Computed values

Task: estimate the MACE-MPA-0 (machine-learned potential) result for BaPbZrHfO6 (Pmmm).
Answer: cell volume V 149.0 Å³ and number of atoms in the cell 10

Q: What does MACE-MPA-0 (machine-learned potential) give for HfSnS4 (Pc)?
A: The cell volume V (12 atoms) is 246.5 Å³ and the volume per atom is 20.55 Å³.

Task: estimate the PET-OMat-S (machine-learned potential) result for CrVO4-type PVO₄ (remark: not the ground state).
Answer: cell volume V 271.7 Å³, number of atoms in the cell 24 and volume per atom 11.32 Å³

Q: What does PBEsol give for o-hafnia (Pca2₁, orthorhombic)?
A: The cell volume V (Z = 4) is 130.6 Å³ and the volume per atom is 10.88 Å³.

Task: estimate the PET-OMAD-S (machine-learned potential) result for TaTiNb4Ge4 (P4/m).
Answer: cell volume V 162.0 Å³ and number of atoms in the cell 10

Q: What does SCAN give for cubic cesium tin trichloride (Pm3̄m, cubic)?
A: The cell volume V is 170.9 Å³, the number of formula units Z is 1 and the volume per atom is 34.19 Å³.

Task: estimate the PBE result for SmMgPt (P-62m).
Answer: cell volume V (Z = 3) 200.8 Å³

Task: estimate the rev-vdW-DF2 result for Bi2 S2 Se1 (R3̄m, rhombohedral).
Answer: cell volume V (hexagonal axes, 15 atoms) 408.0 Å³

Task: estimate the PBEsol result for Ag4 As1 Bi1 K2 (Pmm2, orthorhombic).
Answer: cell volume V 218.6 Å³ and number of formula units Z 1

Task: estimate the r2SCAN result for Be1 Ca1 Sm3 (Pm3̄m, cubic).
Answer: cell volume V 168.4 Å³, number of atoms in the cell 5 and volume per atom 33.69 Å³

Task: estimate the PBEsol result for Bi1 O6 Sc1 Sr2 (R3̄, rhombohedral).
Answer: cell volume V (hexagonal axes, 30 atoms) 411.1 Å³

Q: What does EAM (force field) give for Fe1 Ni3 Pt1 (Cmcm, orthorhombic)?
A: The cell volume V (20 atoms) is 230.4 Å³.

Task: estimate the r2SCAN result for Ba3 Ge4 Zn2 (P6̄2m, hexagonal).
Answer: cell volume V (Z = 1) 247.1 Å³

Q: What does TM give for Ba2 H6 Zn1 (P3̄m1, trigonal)?
A: The cell volume V (Z = 1) is 116.7 Å³.

Task: estimate the PBEsol result for InSb (indium antimonide) (P2₁/m, monoclinic).
Answer: cell volume V (Z = 2) 108.1 Å³ and volume per atom 27.01 Å³

Q: What does PBEsol give for Co2NiSi6 (P-3m1)?
A: The cell volume V (9 atoms) is 113.2 Å³.

Task: estimate the PBEsol result for Ba2 In1 Ni2 (R3̄m, rhombohedral).
Answer: cell volume V (hexagonal axes) 483.4 Å³ and number of atoms in the cell 15

Task: estimate the WC result for Au7 Nb1 (Fm3̄m, cubic).
Answer: cell volume V (Z = 4) 551.9 Å³

Task: estimate the r2SCAN result for Li4 S1 Se5 Si2 (Cm, monoclinic).
Answer: cell volume V 540.9 Å³ and number of formula units Z 2

Task: estimate the r2SCAN result for Pd5Sn8 (Pm-3m).
Answer: cell volume V (Z = 1) 280.0 Å³ and volume per atom 21.54 Å³

Q: What does HSE06 give for S4 Si1 Zr1 (I4₁/a, tetragonal)?
A: The cell volume V (24 atoms) is 446.3 Å³ and the volume per atom is 18.59 Å³.

Task: estimate the r2SCAN+SOC result for Ag1 Cd1 In2 Pt2 (P4̄m2, tetragonal).
Answer: cell volume V (Z = 1) 127.6 Å³ and volume per atom 21.26 Å³

Q: What does r2SCAN give for chalcopyrite copper indium telluride?
A: The cell volume V (16 atoms) is 485.0 Å³.

Q: What does r2SCAN give for Cr1 Nb1 Si1 (P6̄2m, hexagonal)?
A: The cell volume V is 132.0 Å³ and the number of atoms in the cell is 9.

Task: estimate the SCAN result for Pt2CuAl (I4/mmm).
Answer: cell volume V 106.6 Å³, number of atoms in the cell 8 and volume per atom 13.33 Å³

Q: What does r2SCAN give for B2 CoGa (Pm-3m)?
A: The cell volume V is 23.01 Å³, the number of formula units Z is 1 and the volume per atom is 11.50 Å³.

Task: estimate the PET-MAD-S 1.6 (machine-learned potential) result for Fe (iron) (Fm3̄m, cubic).
Answer: cell volume V 39.26 Å³ and number of atoms in the cell 4

Q: What does r2SCAN+rVV10 give for As1 Cs2 Sn1 (Pbcm, orthorhombic)?
A: The cell volume V is 605.8 Å³ and the number of atoms in the cell is 16.

Task: estimate the r2SCAN result for B4 Li2 Mg3 Sn1 (P3̄m1, trigonal).
Answer: cell volume V 140.2 Å³ and number of atoms in the cell 10

Q: What does PBEsol give for NbMoGe4 (C2/m)?
A: The cell volume V is 184.6 Å³ and the number of formula units Z is 2.

Q: What does PBEsol give for Eu1 Ge3 Ni1 (I4mm, tetragonal)?
A: The cell volume V is 178.7 Å³ and the number of atoms in the cell is 10.

Q: What does HSE06 give for As1 Cs2 F6 K1 (Fm3̄m, cubic)?
A: The cell volume V is 807.3 Å³ and the number of atoms in the cell is 40.